Computed values

compound  space group  method  result
La₂YGaO  No. 123  DFT (r2SCAN)  states at the Fermi level per eV per atom of its element (La 5d) 0.84; states at the Fermi level per eV per atom of its element (La 4f) 0.12; states at the Fermi level per eV per atom of its element (Y 4d) 0.75; states at the Fermi level per eV per atom of its element (Ga 4s) 0.010; states at the Fermi level per eV per atom of its element (Ga 4p) 0.22; states at the Fermi level per eV per atom of its element (O 2p) 0.064
CaZr2IrO8  Cmmm  r²SCAN and HSE06  static dielectric constant 28.3
Sc₂RhAl  No. 123  DFT (r2SCAN)  volume 17.9 Å³ per atom
Pb(O₂)Br₂  No. 12  r²SCAN+rVV10  energy above hull 37 meV/atom; cohesive energy 2.98 eV/atom; density 4.58 g/cm³; formation energy with spin-orbit coupling -0.566 eV/atom